Simulation summary

## In$_{3}$W (space group Fm$\bar{3}$m, #225)
PBE results
remark: doubtful: it includes the strain energy of another functional's geometry
mixing enthalpy (reference states: W and In, both in space group Im$\bar{3}$m): 948.6 meV/atom